Simulation summary

* MgSr2Ge3 (space group Pnma, orthorhombic): Meep, on r2SCAN extinction ratio of the wire grid at 193 nm 11.5 dB, WGP transmittance at 193 nm 25 %
* NiGdSi3 (space group Cmmm, orthorhombic): Meep, on r2SCAN+rVV10 extinction ratio of the wire grid at 193 nm 20.9 dB, WGP transmittance at 193 nm 33 %
* ε-TiO: Meep, on r2SCAN extinction ratio of the wire grid at 193 nm 10.3 dB, WGP transmittance at 193 nm 55 %